Calculated properties

r²SCAN+rVV10, against HSE06's band edges run on Mg2TeSe [R3m], Ge on Se's site finished: defect's donor level, below the conduction-band bottom = 1.83 eV, defect's acceptor level, above the valence-band top = 1.25 eV, defect's deepest level, from the nearer band edge = 1.25 eV, peak of the defect's emission = 0.24 eV, defect's classical barrier to capture = 0.01 eV
r²SCAN, against HSE06's band edges run on AgHg₂BS₄ [Pmn2₁, orthorhombic], point defect Li(Hg) finished: defect's donor level, below the conduction-band bottom = 1.34 eV, defect's acceptor level, above the valence-band top = 0.30 eV, defect's deepest level, from the nearer band edge = 0.30 eV
r²SCAN+rVV10, against HSE06's band edges run on GaAl₅Sb₂As₄ [P4̄m2, tetragonal], point defect Hᵢ finished: defect's donor level, below the conduction-band bottom = 1.03 eV, defect's acceptor level, above the valence-band top = 0.38 eV, defect's deepest level, from the nearer band edge = 0.38 eV, formation energy of interstitial H⁺ at the valence-band top = 1.46 eV
r²SCAN, against HSE06's band edges run on Li₂BaSnS₄ [I4̄2m, tetragonal], point defect Hᵢ finished: defect's donor level, below the conduction-band bottom = 1.33 eV, defect's deepest level, from the nearer band edge = 1.33 eV, defect's acceptor level, above the valence-band top = 2.25 eV, formation energy of interstitial H⁺ at the valence-band top = -0.12 eV
r²SCAN+rVV10, against HSE06's band edges run on Mg₂Cd₂TeSe₃ [C2, monoclinic], point defect Cu(Cd) finished: defect's donor level, below the conduction-band bottom = 2.20 eV, defect's acceptor level, above the valence-band top = 1.04 eV, defect's deepest level, from the nearer band edge = 1.04 eV, peak of the defect's emission = 1.14 eV, defect's classical barrier to capture = 1.60 eV
r²SCAN+rVV10, against HSE06's band edges run on dry ice (carbon dioxide), point defect Clᵢ finished: defect's donor level, below the conduction-band bottom = 7.58 eV, defect's acceptor level, above the valence-band top = 4.41 eV, defect's deepest level, from the nearer band edge = 4.33 eV
r²SCAN, against HSE06's band edges run on InGa₃O₆ [P1̄, triclinic], point defect Al(Ga) finished: defect's donor level, below the conduction-band bottom = 3.08 eV, defect's deepest level, from the nearer band edge = 0.68 eV
r²SCAN, against HSE06's band edges run on Ba₂LaZr₃AsO₈ [P4/nmm, tetragonal], point defect Hᵢ finished: defect's donor level, below the conduction-band bottom = 0.85 eV, defect's acceptor level, above the valence-band top = 1.11 eV, defect's deepest level, from the nearer band edge = 0.85 eV, formation energy of interstitial H⁺ at the valence-band top = 0.28 eV
a hydrogen-like model (on r²SCAN+rVV10's band mass) run on ZnTe [P6422], interstitial Ag (remark: a hydrogen-like estimate) finished: defect's donor level, below the conduction-band bottom = 0.01 eV, defect's deepest level, from the nearer band edge = 0.01 eV
r²SCAN, against HSE06's band edges run on GaAl₃O₆ [R3, rhombohedral], point defect Clᵢ finished: defect's donor level, below the conduction-band bottom = 3.39 eV, defect's acceptor level, above the valence-band top = 3.44 eV, defect's deepest level, from the nearer band edge = 3.39 eV
r²SCAN+rVV10, against HSE06's band edges run on tungstenite (tungsten disulfide) [P6₃/mmc, hexagonal], point defect I(S) finished: defect's donor level, below the conduction-band bottom = 0.41 eV, defect's acceptor level, above the valence-band top = 1.48 eV, defect's deepest level, from the nearer band edge = 0.41 eV
a hydrogen-like model (on r²SCAN's band mass) run on GaAlSbAs [R3m, rhombohedral], point defect Naᵢ (remark: a hydrogen-like estimate) finished: defect's donor level, below the conduction-band bottom = 0.01 eV, defect's deepest level, from the nearer band edge = 0.01 eV